Formula & Method & Gap slope with pressure [meV/GPa] & Theoretical gap slope with log volume [eV] & Theoretical least direct gap slope with log volume [eV] & Hydrostatic bulk modulus [GPa] \\
\hline
α-Rb$_{2}$Al$_{2}$O(BO$_{3}$)$_{2}$ & r2SCAN & 163 & -5.94 & -6.03 & 36.5 \\